DFT results

When gallium phosphate (GaPO4) in I-4 is calculated with r²SCAN, the EFG Vzz (Ga) is 0.67 ×10²¹ V/m², the EFG asymmetry parameter η at the Ga site is 0.00, the size of the Ga NMR quadrupolar coupling CQ is 2.77 MHz, the highest ν_NQR(Ga) is 1.39 MHz, the EFG Vzz (P) is -0.152 ×10²¹ V/m² and the EFG asymmetry parameter η at the P site is 0.00.

When Sc3CrMn8 in P1 is calculated with r²SCAN, the EFG Vzz (Cr) is -1.09 ×10²¹ V/m², the EFG asymmetry parameter η at the Cr site is 0.11, the size of the Cr NMR quadrupolar coupling CQ is 3.96 MHz and the highest ν_NQR(Cr) is 1.98 MHz.

When CsErS2 in P63/mmc is calculated with r²SCAN+rVV10, the EFG Vzz (Cs) is -19.1 ×10²¹ V/m², the EFG asymmetry parameter η at the Cs site is 0.00, the size of the Cs NMR quadrupolar coupling CQ is 1.58 MHz and the highest ν_NQR(Cs) is 0.339 MHz.

We ran r²SCAN on ScZr3Pd4 in I4/mmm and found that its EFG Vzz (Sc) is 0.46 ×10²¹ V/m², its EFG asymmetry parameter η at the Sc site is 0.00, its size of the Sc NMR quadrupolar coupling CQ is 2.44 MHz, its highest ν_NQR(Sc) is 0.523 MHz, its EFG Vzz (Pd) is -1.36 ×10²¹ V/m² and its EFG asymmetry parameter η at the Pd site is 0.52.